DFT results

[rigid-ion Morse (force field)] Sr2ZrTiO6 [No. 87]: unit-cell volume = 261.9 Å³, number of formula units Z = 2, volume per atom = 13.10 Å³